{"formula": "GeTaN3", "sg": "P61", "xc": "r2SCAN", "calculated density [g/cm3]": 6.64, "E_hull (compound itself excluded from the hull) [meV/atom]": 198, "E_coh [eV per atom]": 5.80}
{"formula": "rhombohedral CoBe8Ga", "sg": "R-3m", "xc": "r2SCAN", "calculated density [g/cm3]": 3.73, "E_hull (compound itself excluded from the hull) [meV/atom]": 132, "E_coh [eV per atom]": 3.78, "N(EF) [per eV per atom]": 0.27}
{"formula": "monoclinic Ag2CdGeO4", "sg": "C2/c", "xc": "r2SCAN", "calculated density [g/cm3]": 7.27, "E_hull (compound itself excluded from the hull) [meV/atom]": 3, "E_coh [eV per atom]": 3.84}
{"formula": "orthorhombic MoCrAl4", "sg": "Pmmm", "xc": "r2SCAN", "calculated density [g/cm3]": 4.71, "E_hull (compound itself excluded from the hull) [meV/atom]": 180, "E_coh [eV per atom]": 4.05, "N(EF) [per eV per atom]": 0.54}
{"formula": "monoclinic Sn2MoO7", "sg": "P21/c", "xc": "r2SCAN+rVV10", "calculated density [g/cm3]": 6.28, "E_hull (compound itself excluded from the hull) [meV/atom]": 39, "E_coh [eV per atom]": 5.26}
{"formula": "orthorhombic Y6IrHg5", "sg": "Immm", "xc": "r2SCAN", "calculated density [g/cm3]": 9.82, "E_hull (compound itself excluded from the hull) [meV/atom]": -6, "E_coh [eV per atom]": 3.49, "N(EF) [per eV per atom]": 0.56}
{"formula": "PdTe", "sg": "R3m", "experiment": "PdTe (P63/mmc): cohesive energy 626 kJ/mol (heats of formation); PdTe (kotulskite, nickeline type, P63/mmc): density 9.18 g/cm³", "xc": "r2SCAN", "calculated density [g/cm3]": 8.55, "E_hull (compound itself excluded from the hull) [meV/atom]": 5, "E_coh [eV per atom]": 3.55, "N(EF) [per eV per atom]": 0.42}
{"formula": "monoclinic Bi2Cr4O15", "sg": "C2", "xc": "r2SCAN+rVV10", "calculated density [g/cm3]": 4.44, "E_hull (compound itself excluded from the hull) [meV/atom]": 55, "E_coh [eV per atom]": 4.63}
{"formula": "orthorhombic LiGaS2", "experiment": "density 2.94 g/cm³ (calculated X-ray density)", "xc": "r2SCAN+rVV10", "calculated density [g/cm3]": 2.95, "E_hull (compound itself excluded from the hull) [meV/atom]": -97, "E_coh [eV per atom]": 3.89}
{"formula": "orthorhombic TiNbB4", "sg": "Immm", "xc": "r2SCAN", "calculated density [g/cm3]": 5.73, "E_hull (compound itself excluded from the hull) [meV/atom]": -3, "E_coh [eV per atom]": 6.93, "N(EF) [per eV per atom]": 0.24}
{"formula": "monoclinic AsTe2", "sg": "C2/m", "xc": "r2SCAN+D3(BJ)", "calculated density [g/cm3]": 6.242, "mean NN distance [Å]": 2.740, "unit cell dimension a [Å]": 15.07, "b lattice parameter [Å]": 4.017, "length of lattice vector c [Å]": 5.895, "β (conventional cell) [degrees]": 100.1}
{"formula": "BaTl3", "sg": "P63/mmc", "xc": "r2SCAN+rVV10", "calculated density [g/cm3]": 9.59, "E_hull (compound itself excluded from the hull) [meV/atom]": 5, "E_coh [eV per atom]": 2.70, "N(EF) [per eV per atom]": 0.48}
{"formula": "monoclinic Zn15Ni13Mn2O30(OH)2", "sg": "Cm", "xc": "r2SCAN+U", "calculated density [g/cm3]": 6.47, "E_hull (compound itself excluded from the hull) [meV/atom]": 83}
{"formula": "orthorhombic LaCuSi3", "sg": "Cmmm", "xc": "r2SCAN", "calculated density [g/cm3]": 5.15}
{"formula": "rhombohedral Y8C3N", "sg": "R-3m", "xc": "r2SCAN+rVV10", "calculated density [g/cm3]": 4.72}
{"formula": "antiperovskite Sr3PbO", "sg": "Pm-3m", "case": "-2% biaxial strain in the (110) plane", "xc": "r2SCAN", "calculated density [g/cm3]": 6.037, "mean NN distance [Å]": 2.757, "minimum first-shell coordination distance d_min of Pb [Å]": 3.581, "longest Pb–neighbour distance in the first coordination sphere [Å]": 3.686, "strain component in the direction normal to (110) [%]": 0.894}
{"formula": "Co2Zn2B", "sg": "C2/m", "xc": "LDA", "calculated density [g/cm3]": 8.45, "E_hull (compound itself excluded from the hull) [meV/atom]": 66, "N(EF) [per eV per atom]": 0.71}
{"formula": "tetragonal HfZrZn2", "sg": "P4mm", "xc": "r2SCAN", "calculated density [g/cm3]": 9.071, "mean NN distance [Å]": 2.781, "unit cell dimension a [Å]": 3.099, "length of lattice vector c [Å]": 7.634, "average nearest-neighbor distance at the 14-coordinate Zn site [Å]": 3.020}
{"formula": "Sc2MgHg", "sg": "Fm-3m", "xc": "r2SCAN", "calculated density [g/cm3]": 5.99, "E_hull (compound itself excluded from the hull) [meV/atom]": 58, "E_coh [eV per atom]": 2.83, "N(EF) [per eV per atom]": 0.71}
{"formula": "HfPtVS6", "sg": "P312", "xc": "r2SCAN+D3(BJ)", "calculated density [g/cm3]": 5.728, "mean NN distance [Å]": 2.401, "unit cell dimension a [Å]": 5.953, "length of lattice vector c [Å]": 5.828, "average nearest-neighbor distance at the 6-coordinate Pt site [Å]": 2.406}
{"formula": "hexagonal KSc4SbS4", "sg": "P63/mmc", "xc": "r2SCAN", "calculated density [g/cm3]": 3.67, "E_hull (compound itself excluded from the hull) [meV/atom]": 29, "E_coh [eV per atom]": 4.99, "N(EF) [per eV per atom]": 0.40}
{"formula": "orthorhombic WMn2B4", "sg": "Immm", "xc": "r2SCAN", "calculated density [g/cm3]": 9.37, "E_coh [eV per atom]": 5.99, "N(EF) [per eV per atom]": 0.30}
{"formula": "orthorhombic Ag3PTe4", "sg": "Pmn21", "xc": "r2SCAN+rVV10", "calculated density [g/cm3]": 6.05, "E_hull (compound itself excluded from the hull) [meV/atom]": 83, "E_coh [eV per atom]": 2.85}
{"formula": "rhombohedral ScTiH6", "sg": "R-3m", "xc": "r2SCAN", "calculated density [g/cm3]": 3.32, "E_hull (compound itself excluded from the hull) [meV/atom]": 201, "E_coh [eV per atom]": 3.15, "N(EF) [per eV per atom]": 0.26}